At the DFT (r2SCAN) level, Zr3Ir4 [R-3] shows a states at Fermi level with spin-orbit coupling of 0.66 per eV per atom and a cohesive energy with spin-orbit coupling of 6.88 eV/atom. At the DFT (r2SCAN) level, Y4PtAg [F-43m] shows a states at Fermi level with spin-orbit coupling of 0.82 per eV per atom. At the DFT (r2SCAN) level, Fe2Sb3 [R-3c] shows a states at Fermi level with spin-orbit coupling of 0.53 per eV per atom. At the r2SCAN+rVV10 level, Mn3RhTe8 [R-3m] shows a states at Fermi level with spin-orbit coupling of 0.36 per eV per atom. At the DFT (r2SCAN) level, Sr2HfRuO6 [I4/m] shows a states at Fermi level with spin-orbit coupling of 0.27 per eV per atom. According to DFT (r2SCAN), Co5Pt7 [Cm] has a states at Fermi level with spin-orbit coupling of 0.66 per eV per atom and a cohesive energy with spin-orbit coupling of 5.02 eV/atom. According to DFT (r2SCAN), La2IrInC [P4/mmm] has a states at Fermi level with spin-orbit coupling of 0.60 per eV per atom. At the DFT (r2SCAN) level, Ti6ZnTe2 [P-62m] shows a states at Fermi level with spin-orbit coupling of 0.46 per eV per atom. According to DFT (r2SCAN), Y2Pd2Au [P4/mbm] has a states at Fermi level with spin-orbit coupling of 0.56 per eV per atom. At the r2SCAN+rVV10 level, Ta2WSe2S4 [P3m1] shows a states at Fermi level with spin-orbit coupling of 0.45 per eV per atom. According to DFT (r2SCAN), U2Rh2Sn [P4/mbm] has a states at Fermi level with spin-orbit coupling of 1.19 per eV per atom. According to DFT (r2SCAN), Ni2RhBi4 [C2/m] has a states at Fermi level with spin-orbit coupling of 0.52 per eV per atom. At the DFT (r2SCAN) level, Mg2PtSn2 [C2/m] shows a states at Fermi level with spin-orbit coupling of 0.34 per eV per atom. According to DFT (r2SCAN), Hf2Co5B4 [Fmmm] has a states at Fermi level with spin-orbit coupling of 0.45 per eV per atom and a cohesive energy with spin-orbit coupling of 5.92 eV/atom. At the r2SCAN+rVV10 level, La2CoSb4 [P-4m2] shows a states at Fermi level with spin-orbit coupling of 0.40 per eV per atom. At the DFT (r2SCAN) level, W2RuIr9 [P4/mmm] shows a states at Fermi level with spin-orbit coupling of 0.77 per eV per atom and a cohesive energy with spin-orbit coupling of 6.77 eV/atom. According to r2SCAN+U, BaBiCr2O8 [C2/m] has a states at Fermi level with spin-orbit coupling of 0.20 per eV per atom. At the r2SCAN+rVV10 level, TlCuHgSe2 [P2/c] shows a states at Fermi level with spin-orbit coupling of 0.014 per eV per atom. According to DFT (r2SCAN), Ca2Ce3PuN6 [C2/m] has a states at Fermi level with spin-orbit coupling of 0.87 per eV per atom. At the r2SCAN+rVV10 level, BaMgSnSb2 [Cmc2_1] shows a states at Fermi level with spin-orbit coupling of 0.08 per eV per atom. According to DFT (r2SCAN), Ca5Ga2Sb [I4/mcm] has a states at Fermi level with spin-orbit coupling of 0.43 per eV per atom. At the DFT (r2SCAN) level, Ca7SnGe2N2 [Cmmm] shows a states at Fermi level with spin-orbit coupling of 0.19 per eV per atom. According to DFT (r2SCAN), Ca2Au15In2 [R-3m] has a states at Fermi level with spin-orbit coupling of 0.37 per eV per atom. At the DFT (r2SCAN) level, Ca2NiPt4Ga3 [P-4m2] shows a states at Fermi level with spin-orbit coupling of 0.49 per eV per atom. In experiments on Hf (P63/mmc), the cohesive energy is 6.44 eV per atom (298 K). According to DFT (r2SCAN), Hf [P6/mmm] has a states at Fermi level with spin-orbit coupling of 0.67 per eV per atom and a cohesive energy with spin-orbit coupling of 5.99 eV/atom. According to DFT (r2SCAN), BaRu3Sn6 [Cmcm] has a states at Fermi level with spin-orbit coupling of 0.42 per eV per atom. At the DFT (r2SCAN) level, LiAcCu2As2 [P-3m1] shows a states at Fermi level with spin-orbit coupling of 0.04 per eV per atom. According to DFT (r2SCAN), C40 tantalum disilicide has a states at Fermi level with spin-orbit coupling of 0.31 per eV per atom and a cohesive energy with spin-orbit coupling of 6.06 eV/atom. At the DFT (r2SCAN) level, Mg6AgSn [P4/mmm] shows a states at Fermi level with spin-orbit coupling of 0.34 per eV per atom. According to DFT (r2SCAN), Mo2Rh2Pt5 [C2/m] has a states at Fermi level with spin-orbit coupling of 0.86 per eV per atom. According to DFT (r2SCAN), Heusler UNi2In has a states at Fermi level with spin-orbit coupling of 1.11 per eV per atom. According to DFT (r2SCAN), Rh4Pt3Zn [C2/m] has a states at Fermi level with spin-orbit coupling of 1.19 per eV per atom and a cohesive energy with spin-orbit coupling of 4.87 eV/atom.